Calculated properties

We ran r2SCAN on Ca2ZnP2 (Cmc21) and found that its net moment is 0.00 μB/formula unit.
We ran r2SCAN on InNbO3 (R3m, rhombohedral) and found that its net moment per formula unit is 0.00 μB.
We ran PBE on SrPt (Cmcm, orthorhombic) and found that its total magnetic moment is 0.00 μB per formula unit.
We ran PBEsol on ScIrCo4 (F-43m, cubic) (remark: another spin order may be lower) and found that its magnetic moment is 6.48 μB/formula unit.
When CaSn2 (Cmcm, orthorhombic) is calculated with r2SCAN+rVV10, the net moment per formula unit is 0.00 μB.
When elpasolite Cs2NaCeCl6 is calculated with r2SCAN+U, the net moment per formula unit is 1.0 μB.
We ran r2SCAN on CaCu2Ga2 (I4/mmm, tetragonal) and found that its total magnetic moment per formula unit is 0.00 μB.
We ran r2SCAN+U on FeV2O6 (P-1) and found that its total magnetic moment is 0.00 μB per formula unit.
When Gd2HgO4 (P-3m1, trigonal) is calculated with r2SCAN, the total magnetic moment is 0.00 μB per formula unit.
We ran r2SCAN on Li2CaRhF8 (Cmmm, orthorhombic) and found that its net magnetic moment per formula unit is 0.00 μB.
When CuMnSbO4 (Imma) is calculated with r2SCAN+U, the net moment is 0.00 μB per formula unit.
When Ge4As3 (R-3m, rhombohedral) is calculated with optB86b-vdW, the magnetic moment is 0.00 μB per formula unit.
When Cs2VBr4I2 (I4/mmm, tetragonal) is calculated with r2SCAN-L (remark: doubtful: the cells may be in different spin or electronic states, so their differences needn't come from the stated change), the magnetic moment is 1.00 μB per formula unit.
When FeCoPt2 (I4/mmm, tetragonal) is calculated with r2SCAN, the total spin moment is 5.99 μB per formula unit.
When CuF3 (R-3c, rhombohedral) is calculated with r2SCAN, the magnetic moment is 0.00 μB per formula unit.
When Pd2SeI2 (I41/amd, tetragonal) is calculated with optB86b-vdW, the magnetic moment is 0.00 μB/formula unit.
We ran r2SCAN on Li8O(AsO4)2 (P-1) and found that its total spin moment per formula unit is 0.00 μB.
We ran r2SCAN+rVV10 on Sr2PbO3 (Imm2) and found that its magnetic moment is 0.00 μB per formula unit.
We ran r2SCAN on Mo5CuZn3Al11 (C2, monoclinic) and found that its magnetic moment is 0.00 μB/formula unit.
We ran PBEsol on rock-salt MnTe (Fm-3m, cubic) (remark: not the ground state) and found that its total spin moment per formula unit is 4.29 μB.
When RuAlO4 (P21/c, monoclinic) is calculated with BEEF-vdW (remark: other calculations of this phase find no net moment), the magnetic moment is 0.83 μB/formula unit.
We ran PBEsol+SOC on Fe7Co2Al3 (C2/m, monoclinic) (remark: another spin order may be lower) and found that its total spin moment per formula unit is 15.79 μB.
We ran HSE06 on Zn4Se3S (P-43m, cubic) and found that its net moment per formula unit is 0.00 μB.
When InGa2Sb3 (Cmc21) is calculated with r2SCANh, the net moment is 0.00 μB per formula unit.